DFT results

* Cs2AgNbS4 [Fddd], electrons: r2SCAN + SOC peak thermoelectric power factor per relaxation time at 300 K 8.8 ×10¹⁰ W/(m K² s), peak thermoelectric power factor per relaxation time at 600 K 13 ×10¹⁰ W/(m K² s), peak thermoelectric power factor per relaxation time at 900 K 14 ×10¹⁰ W/(m K² s)
* lautite (CuAsS) [Pnma], holes: r2SCAN + SOC (remark: The undoped crystal's own electrons and holes change the coefficient by 10 μV/K or more up to 10¹⁹ per cm³ at 300 K, up to 10²⁰ at 600 K and up to 10²⁰ at 900 K, and the second set's often at heavier doping and lower temperature too. Those values, of which some even have their sign reversed, hang on the overlap, and on giving electrons and holes the same relaxation time. r2SCAN can close a real gap. HSE06 gives these bands a gap of 0.57 eV) peak thermoelectric power factor per relaxation time at 300 K 5.8 ×10¹⁰ W/(m K² s), peak thermoelectric power factor per relaxation time at 600 K 22 ×10¹⁰ W/(m K² s), peak thermoelectric power factor per relaxation time at 900 K 42 ×10¹⁰ W/(m K² s)
* ZnIn<sub>2</sub>SnP<sub>4</sub> [I-42m], electrons as charge carriers: r2SCAN + SOC maximum S²σ/τ at 300 K for abs(S) ≥ 100 μV/K 1.2 ×10¹⁰ W/(m K² s), maximum S²σ/τ at 600 K for abs(S) ≥ 100 μV/K 12 ×10¹⁰ W/(m K² s)
* La<sub>2</sub>BiInO<sub>7</sub> [Imma], hole transport: HSE06 + SOC peak thermoelectric power factor per relaxation time at 300 K 6.0 ×10¹⁰ W/(m K² s), peak thermoelectric power factor per relaxation time at 600 K 14 ×10¹⁰ W/(m K² s), peak thermoelectric power factor per relaxation time at 900 K 18 ×10¹⁰ W/(m K² s)
* CaZn(SO<sub>4</sub>)<sub>2</sub> [C2/m], electrons as charge carriers: r2SCAN + SOC peak thermoelectric power factor per relaxation time at 300 K 3.1 ×10¹⁰ W/(m K² s), peak thermoelectric power factor per relaxation time at 600 K 8.3 ×10¹⁰ W/(m K² s), peak thermoelectric power factor per relaxation time at 900 K 15 ×10¹⁰ W/(m K² s)
* ZnBeTe<sub>2</sub> [P-4m2], hole transport: r2SCAN + SOC maximum S²σ/τ at 300 K for abs(S) ≥ 100 μV/K 5.1 ×10¹⁰ W/(m K² s)
* maricite-type AgMgVO<sub>4</sub>, electrons as charge carriers: HSE06 + SOC peak thermoelectric power factor per relaxation time at 600 K 12 ×10¹⁰ W/(m K² s), peak thermoelectric power factor per relaxation time at 900 K 15 ×10¹⁰ W/(m K² s)
* InAlP<sub>2</sub> [I-42d], electrons as charge carriers: r2SCAN + SOC maximum S²σ/τ at 300 K for abs(S) ≥ 100 μV/K 7.9 ×10¹⁰ W/(m K² s), maximum S²σ/τ at 600 K for abs(S) ≥ 100 μV/K 32 ×10¹⁰ W/(m K² s)
* orthorhombic PbZrO<sub>3</sub>, electrons as charge carriers: r2SCAN + SOC peak thermoelectric power factor per relaxation time at 300 K 4.8 ×10¹⁰ W/(m K² s), peak thermoelectric power factor per relaxation time at 600 K 13 ×10¹⁰ W/(m K² s), peak thermoelectric power factor per relaxation time at 900 K 22 ×10¹⁰ W/(m K² s)
* Zn<sub>2</sub>Sn<sub>2</sub>SbAs<sub>3</sub> [C2], hole transport: r2SCAN + SOC (remark: The undoped crystal's own electrons and holes change the coefficient by 10 μV/K or more up to 10¹⁸ per cm³ at 300 K, up to 10¹⁹ at 600 K and up to 10¹⁹ at 900 K, and the second set's often at heavier doping and lower temperature too. Those values, of which some even have their sign reversed, hang on the gap, and on giving electrons and holes the same relaxation time. r2SCAN usually makes a gap too narrow. HSE06 gives these bands a gap of 0.46 eV) peak thermoelectric power factor per relaxation time at 300 K 6.6 ×10¹⁰ W/(m K² s), peak thermoelectric power factor per relaxation time at 600 K 24 ×10¹⁰ W/(m K² s), peak thermoelectric power factor per relaxation time at 900 K 48 ×10¹⁰ W/(m K² s)
* Al<sub>4</sub>Sb<sub>3</sub>As [P-43m], electrons as charge carriers: HSE06 + SOC peak thermoelectric power factor per relaxation time at 300 K 7.4 ×10¹⁰ W/(m K² s), peak thermoelectric power factor per relaxation time at 600 K 30 ×10¹⁰ W/(m K² s), peak thermoelectric power factor per relaxation time at 900 K 67 ×10¹⁰ W/(m K² s)
* In3GaP4 [P-43m], holes: HSE06 + SOC maximum S²σ/τ at 300 K for abs(S) ≥ 100 μV/K 14 ×10¹⁰ W/(m K² s)
* AgCd<sub>2</sub>GaS<sub>4</sub> [I-42m], hole transport: r2SCAN + SOC peak thermoelectric power factor per relaxation time at 300 K 20 ×10¹⁰ W/(m K² s), peak thermoelectric power factor per relaxation time at 600 K 38 ×10¹⁰ W/(m K² s), peak thermoelectric power factor per relaxation time at 900 K 47 ×10¹⁰ W/(m K² s)
* Cu<sub>2</sub>HgGeSe<sub>2</sub>S<sub>2</sub> [C2], hole transport: r2SCAN + SOC (remark: The undoped crystal's own electrons and holes change the coefficient by 10 μV/K or more up to 10¹⁹ per cm³ at 300 K, up to 10²⁰ at 600 K and up to 10²⁰ at 900 K, and the second set's often at heavier doping and lower temperature too. Those values, of which some even have their sign reversed, hang on the gap, and on giving electrons and holes the same relaxation time. r2SCAN usually makes a gap too narrow. HSE06 gives these bands a gap of 0.74 eV) peak thermoelectric power factor per relaxation time at 300 K 14 ×10¹⁰ W/(m K² s), peak thermoelectric power factor per relaxation time at 600 K 42 ×10¹⁰ W/(m K² s), peak thermoelectric power factor per relaxation time at 900 K 67 ×10¹⁰ W/(m K² s)
* RbLaW<sub>2</sub>O<sub>8</sub> [C2/m], hole transport: r2SCAN + SOC (remark: The holes are so heavy that they may hop rather than move in bands, which the calculation assumes) peak thermoelectric power factor per relaxation time at 300 K 6.5 ×10¹⁰ W/(m K² s), peak thermoelectric power factor per relaxation time at 600 K 6.2 ×10¹⁰ W/(m K² s), peak thermoelectric power factor per relaxation time at 900 K 6.5 ×10¹⁰ W/(m K² s)
* PtSnS<sub>4</sub> [P2/m], electrons as charge carriers: HSE06 + SOC maximum S²σ/τ at 300 K for abs(S) ≥ 100 μV/K 20 ×10¹⁰ W/(m K² s)
* ThNF [R-3m], holes: r2SCAN + SOC peak thermoelectric power factor per relaxation time at 300 K 18 ×10¹⁰ W/(m K² s), peak thermoelectric power factor per relaxation time at 600 K 35 ×10¹⁰ W/(m K² s), peak thermoelectric power factor per relaxation time at 900 K 51 ×10¹⁰ W/(m K² s)
* BaSr<sub>2</sub>Te<sub>3</sub> [P-3m1], hole transport: HSE06 + SOC peak thermoelectric power factor per relaxation time at 300 K 5.4 ×10¹⁰ W/(m K² s), peak thermoelectric power factor per relaxation time at 600 K 14 ×10¹⁰ W/(m K² s)
* Mg<sub>2</sub>CdO<sub>3</sub> [P-3m1], electrons as charge carriers: r2SCAN + SOC peak thermoelectric power factor per relaxation time at 300 K 2.3 ×10¹⁰ W/(m K² s), peak thermoelectric power factor per relaxation time at 600 K 6.3 ×10¹⁰ W/(m K² s), peak thermoelectric power factor per relaxation time at 900 K 11 ×10¹⁰ W/(m K² s)
* PdTeI2 [P-1], holes: r2SCAN + SOC (remark: The undoped crystal's own electrons and holes change the coefficient by 10 μV/K or more up to 10¹⁸ per cm³ at 300 K, up to 10²⁰ at 600 K and up to 10²⁰ at 900 K, and the second set's often at heavier doping and lower temperature too. Those values, of which some even have their sign reversed, hang on the gap, and on giving electrons and holes the same relaxation time. r2SCAN usually makes a gap too narrow. HSE06 gives these bands a gap of 0.49 eV) peak thermoelectric power factor per relaxation time at 300 K 9.7 ×10¹⁰ W/(m K² s), peak thermoelectric power factor per relaxation time at 600 K 25 ×10¹⁰ W/(m K² s), peak thermoelectric power factor per relaxation time at 900 K 37 ×10¹⁰ W/(m K² s)
* HgGaSbTe [R3m], electrons as charge carriers: r2SCAN + SOC (remark: The undoped crystal's own electrons and holes change the coefficient by 10 μV/K or more up to 10¹⁸ per cm³ at 300 K, up to 10¹⁹ at 600 K and up to 10¹⁹ at 900 K, and the second set's often at heavier doping and lower temperature too. Those values hang on the gap, and on giving electrons and holes the same relaxation time. r2SCAN can close a real gap. HSE06 gives these bands a gap of 0.01 eV) maximum S²σ/τ at 300 K for abs(S) ≥ 100 μV/K 0.97 ×10¹⁰ W/(m K² s), maximum S²σ/τ at 600 K for abs(S) ≥ 100 μV/K 23 ×10¹⁰ W/(m K² s)
* CuAl<sub>3</sub>P<sub>2</sub>Se<sub>2</sub> [P-4m2], hole transport: HSE06 + SOC peak thermoelectric power factor per relaxation time at 300 K 21 ×10¹⁰ W/(m K² s), peak thermoelectric power factor per relaxation time at 600 K 46 ×10¹⁰ W/(m K² s), peak thermoelectric power factor per relaxation time at 900 K 60 ×10¹⁰ W/(m K² s)
* Ca4SiN4 [P21/c], holes: HSE06 + SOC peak thermoelectric power factor per relaxation time at 300 K 6.6 ×10¹⁰ W/(m K² s)
* K<sub>2</sub>Cu<sub>2</sub>ThS<sub>4</sub> [C2/m], electrons as charge carriers: HSE06 + SOC peak thermoelectric power factor per relaxation time at 300 K 8.0 ×10¹⁰ W/(m K² s), peak thermoelectric power factor per relaxation time at 600 K 15 ×10¹⁰ W/(m K² s), peak thermoelectric power factor per relaxation time at 900 K 22 ×10¹⁰ W/(m K² s)
* LiCuO [I4/mmm], electrons: HSE06 + SOC peak thermoelectric power factor per relaxation time at 300 K 6.4 ×10¹⁰ W/(m K² s), peak thermoelectric power factor per relaxation time at 600 K 17 ×10¹⁰ W/(m K² s), peak thermoelectric power factor per relaxation time at 900 K 30 ×10¹⁰ W/(m K² s)
* orthorhombic NaClO<sub>4</sub>, electrons as charge carriers: HSE06 + SOC peak thermoelectric power factor per relaxation time at 300 K 3.2 ×10¹⁰ W/(m K² s), peak thermoelectric power factor per relaxation time at 600 K 8.7 ×10¹⁰ W/(m K² s), peak thermoelectric power factor per relaxation time at 900 K 16 ×10¹⁰ W/(m K² s)
* Cu<sub>4</sub>CdZnSn<sub>2</sub>S<sub>8</sub> [P-42m], electrons as charge carriers: HSE06 + SOC peak thermoelectric power factor per relaxation time at 300 K 1.6 ×10¹⁰ W/(m K² s), peak thermoelectric power factor per relaxation time at 600 K 5.6 ×10¹⁰ W/(m K² s), peak thermoelectric power factor per relaxation time at 900 K 13 ×10¹⁰ W/(m K² s)
* trirutile Bi<sub>2</sub>MgO<sub>6</sub>, electrons as charge carriers: HSE06 + SOC peak thermoelectric power factor per relaxation time at 300 K 1.9 ×10¹⁰ W/(m K² s), peak thermoelectric power factor per relaxation time at 600 K 5.2 ×10¹⁰ W/(m K² s), peak thermoelectric power factor per relaxation time at 900 K 9.3 ×10¹⁰ W/(m K² s)
* Sr<sub>5</sub>Sn<sub>2</sub>P<sub>6</sub> [Pbam], electrons as charge carriers: HSE06 + SOC peak thermoelectric power factor per relaxation time at 300 K 4.1 ×10¹⁰ W/(m K² s), peak thermoelectric power factor per relaxation time at 600 K 13 ×10¹⁰ W/(m K² s), peak thermoelectric power factor per relaxation time at 900 K 24 ×10¹⁰ W/(m K² s)
* Ga2Te5 [I4/m], electrons: HSE06 + SOC maximum S²σ/τ at 300 K for abs(S) ≥ 100 μV/K 13 ×10¹⁰ W/(m K² s)
* S<sub>4</sub>I<sub>2</sub>O<sub>15</sub> [P1], hole transport: HSE06 + SOC (remark: The holes are so heavy that they may hop rather than move in bands, which the calculation assumes) peak thermoelectric power factor per relaxation time at 300 K 3.8 ×10¹⁰ W/(m K² s), peak thermoelectric power factor per relaxation time at 600 K 3.8 ×10¹⁰ W/(m K² s), peak thermoelectric power factor per relaxation time at 900 K 3.4 ×10¹⁰ W/(m K² s)
* Zn3Al2S6 [R3], electrons: r2SCAN + SOC maximum S²σ/τ at 300 K for abs(S) ≥ 100 μV/K 2.0 ×10¹⁰ W/(m K² s), maximum S²σ/τ at 600 K for abs(S) ≥ 100 μV/K 30 ×10¹⁰ W/(m K² s)